compound; symmetry; method; result
CsMn2SbBr2; #194; r2SCAN meta-GGA; volume of the conventional unit cell (12 atoms) 412.7 Å³
LaIrSi; #198; r2SCAN meta-GGA; cell volume (12 atoms) 263.6 Å³
LuBi2O4Cl; #123; r2SCAN+D3(BJ)-ATM; cell volume (Z = 1) 129.7 Å³
o-zirconium(IV) nitride; -; r2SCAN meta-GGA; "unit-cell volume 347.8 Å³; number of atoms in the cell 28"
TiRuNi2Si8; Cmmm; PET-OMAD-S (machine-learned potential); unit cell volume (Z = 2) 338.0 Å³
RbFeTe2; C2/c; HSE06 hybrid DFT; unit cell volume (16 atoms) 604.9 Å³
CuVAsO6; #9; DFT (PBEsol); cell volume (Z = 4) 463.3 Å³
Bi2FeAlO6; #146; DFT (PBEsol); "unit cell volume (hexagonal axes) 351.8 Å³; number of atoms in the cell 30; volume per atom 11.73 Å³"
ScNi2Si2; #139; r2SCAN meta-GGA; unit cell volume (10 atoms) 137.1 Å³
Al5P4Sb; #82; TPSS; unit cell volume (20 atoms) 444.4 Å³
Pb2As3O6Br; #11; r2SCAN meta-GGA; "cell volume 461.3 Å³; number of atoms in the cell 24"
GeSi10C; #156; r2SCAN meta-GGA; "cell volume (12 atoms) 224.8 Å³; volume per atom 18.74 Å³"
NbMo2Se4Te2; #156; rev-vdW-DF2; "unit cell volume (Z = 1) 207.6 Å³; volume per atom 23.07 Å³"
CrRu2Ga; #225; DFT (PBEsol); "volume of the unit cell 207.4 Å³; number of formula units Z 4"
Ge2BiSbS5; R3m; r2SCAN+rVV10; unit cell volume (hexagonal axes, 27 atoms) 631.7 Å³
CdIn2GeP4; Pmn21; HSE06 hybrid DFT; "conventional cell volume (Z = 2) 385.4 Å³; volume per atom 24.09 Å³"
V2In3MnO9; #40; PBE+U; "cell volume V 756.0 Å³; number of formula units Z 4; volume per atom 12.60 Å³"
GePb3C3Sn; P3m1; DFT (PBEsol); "unit cell volume (8 atoms) 165.4 Å³; volume per atom 20.67 Å³"
NiGeO3; #148; r2SCAN+rVV10; unit cell volume (hexagonal axes, Z = 6) 285.3 Å³
LuScMo2C4; #164; r2SCAN meta-GGA; "cell volume 91.92 Å³; number of formula units Z 1"
Mg3ZnO4; #123; DFT-LDA; "cell volume 73.64 Å³; number of atoms in the cell 8"
Ca(OH)Cl (calcium chloride hydroxide); #186; r2SCAN+rVV10; "unit cell volume 124.7 Å³; number of formula units Z 2"
KSrP; #129; PET-OMAD-S+D3(BJ) (machine-learned potential); unit cell volume (Z = 2) 196.3 Å³
Ti4WV3C4; #160; r2SCAN+SOC; volume of the unit cell (hexagonal axes, Z = 3) 436.8 Å³